Simulation summary

compound & space group & case & functional & remark & result \\
\hline
orthorhombic In₃Mg₄Sn & Pmma & - & r²SCAN & - & colour CIELAB (L*) 91; colour CIELAB (a*) 1; colour CIELAB (b*) -3; colour CIELAB (C*) 3 \\
tetragonal Ga₂Ni₅Ti & I4/mmm & - & r²SCAN & - & permittivity at 633 nm (ε1) -2.8; permittivity at 633 nm (ε2) 32 \\
triclinic Cu₉La₂₀O₄₀ & P1̄ & - & r²SCAN & - & energy above hull 33 meV/atom; cohesive energy 6.17 eV/atom; density 7.03 g/cm³ \\
tetragonal MgNi₂O₄ & I4₁/a & - & r2SCAN+U & - & mean linear thermal expansion at 300 K 6.3 ppm/K; mean linear thermal expansion from 300 to 1000 K 8.1 ppm/K; fully quasi harmonic thermal expansion at 300 K 6.4 ppm/K; mean Gruneisen parameter at 300 K 1.06; thermal pressure at 300 K 3.2 MPa/K; zero point swelling 0.89 % of volume \\
cubic Hf₃NTi & Pm3̄m & - & r²SCAN & - & lattice constant a 4.440 Å; density 11.33 g/cm³; mean distance to the nearest neighbour 2.404 Å \\
monoclinic IrK₂Na₂O₄(010) surface & P2₁/c & 2 O termination above 2 Na, from the bulk band edges & HSE & - & surface electron affinity 2.01 eV \\
monoclinic La₄PdSe₃ & P2/c & - & r2SCAN+rVV10 & - & plasma frequency 1.76 eV; rms Fermi velocity 2.62 ×10⁵ m/s; resistivity times mean free path 45.0 ×10⁻¹⁶ Ω m²; lowest plasma frequency 1.60 eV; highest plasma frequency 1.95 eV; resistivity times mean free path along best axis 38.8 ×10⁻¹⁶ Ω m² \\
rhombohedral O₁₂P₃TaTi & R3c & - & r²SCAN & signs depend on the cell's orientation & electrons' part of the Pockels coefficient (r33) -0.22 pm/V; electrons' part of the Pockels coefficient (r22) 0.25 pm/V; electrons' part of the Pockels coefficient (r13) 0.24 pm/V; electrons' part of the Pockels coefficient (r51) 0.25 pm/V \\
tetragonal Ba₃Rh₄Si₁₆ & I4/mmm & - & r²SCAN & - & mean Bader basin volume (Ba) 23.4 Å³; mean Bader basin volume (Rh) 20.7 Å³; mean Bader basin volume (Si) 17.1 Å³ \\
rhombohedral CoCuO₃ & R3̄ & - & HSE & - & computed band gap 2.13 eV \\
triclinic GeMnO₅Pr & P1̄ & - & r2SCAN+U & 4f levels left out & energy above hull 0.0 meV/atom; density 5.76 g/cm³; net moment without 4f moments 0.00 μB per formula unit \\
cubic AuMgSb & F4̄3m & - & r²SCAN & - & relative energy of the ZrBeSi-type form 316 meV per atom \\
tetragonal Ag₂S₄SnZn & I4̄2m & - & HSE & - & computed band gap 1.34 eV \\
orthorhombic Y(HSeO₃)(SeO₃)·2H₂O & P2₁2₁2₁ & - & r²SCAN & - & r2SCAN gap without the coupling 5.07 eV \\
trigonal GeMg₂S₄ & P3̄m1 & on the lattice of Mg2SiS4 & MACE-MPA-0 (machine-learned potential) & - & shear modulus (Hill average) 25.98 GPa; Young's modulus (Hill average) 68.56 GPa; elastic constant C11 88.69 GPa; elastic constant C12 48.44 GPa; elastic constant C13 40.72 GPa; elastic constant C33 141.0 GPa \\
triclinic AsBiNiO₅(100) surface & P1̄ & BiO termination above O, from the bulk band edges & HSE & - & surface ionization energy 6.57 eV \\